Simulation summary

r2SCAN + SOC gives Sc3Co2Ag in P4/mmm an orbital magnetic moment of cobalt with spins along c of 0.041 μB and an orbital moment μ_L of Co for spins parallel to the a axis of 0.044 μB.